Q: What does r2SCAN+U+rVV10 give for Cr2F12Mg in P-1?
A: The effective mass of holes within the layers is 7.1 m_e, the hole DOS mass mdh is 8.1 m_e, the Nv at 300 K is 5.8e+20 cm^-3, the E(VB) − E(VB−1) in the spin channel of the valence-band maximum is 0.01 eV and the magnitude of the VBM offset between spin channels is 1.48 eV.